First-principles data

According to PET-OMAD-S (machine-learned potential), Hf1 Pd1 Ru1 Si2 (I-4m2) has a unit-cell volume of 151.2 Å³ and a number of atoms in the cell of 10.
At the DFT-r2SCAN level, monoclinic CuMnO2 shows a unit-cell volume (Z = 2) of 91.68 Å³.